DFT results

Formula	Space group	Functional	Result
Os₄Al₃Si	P4/mmm, no. 123	r²SCAN	unit cell volume 105.8 Å³; number of formula units Z 1; volume per atom 13.22 Å³
LaAuSe₂	Pnnm, no. 58	r²SCAN	unit cell volume (8 atoms) 230.0 Å³